Computed values

1. barium metaniobate (C2/m), uniaxial strain ε = -2.4% along [001]: PBEsol lowest q = 0 optical phonon frequency ν_opt (minus sign if imaginary) 79.12 cm⁻¹